DFT results

[r2SCAN] Ba2Ag3Sn5 (P-4m2): ħω_p (intraband, unscreened) = 3.82 eV, minimum unscreened ħω_p over polarizations = 2.14 eV, lowest volume plasmon energy E_p = 10.38 eV, plasmonic quality factor −ε_1/ε_2 at 633 nm = 0.09, solar absorptance at zero transmittance = 40 %, T_vis of a 10 nm film = 21 %
[RPBE] (1 1 0) MgAuSb surface (F-43m), slab: large: energy of hydrogen adsorption with the revised Perdew–Burke–Ernzerhof (RPBE) functional = 0.149 eV
[r²SCAN+rVV10] Ag2Bi2O2SSe (P4mm): crystal density = 8.884 g/cm3, mean NN distance = 2.511 Å, lattice parameter along the a axis = 3.951 Å, cell length c = 9.300 Å, average nearest-neighbor distance at the 8-coordinate Ag site = 2.757 Å
[r²SCAN+DMFT at 600 K with a fixed double counting, paramagnetic, with an assumed rate for phonons] CrMnB2 (Amm2): ρ_DMFT(600 K) = 61.7 uOhm cm